formula & space group & theory & energy above the hull (EAH) [meV per atom] & E$_{coh}$ per atom [eV atom⁻¹] & calculated density [g/cc] \\
\hline
C$_{10}$H$_8$B$_2$N$_4$F$_4$ & C2/m, No. 12 & r2SCAN+rVV10 & 237 & 5.31 & 1.78 \\